Computed values

| formula | space group | functional | formation energy relative to the convex hull [meV atom⁻¹] | atomization energy per atom [eV per atom] | crystallographic density D_x [g cm⁻³] |
|---|---|---|---|---|---|
| trigonal barium lanthanum titanium oxide (BaLa4Ti4O15) | P3c1 | DFT (r2SCAN) | 11 | 6.89 | 6.14 |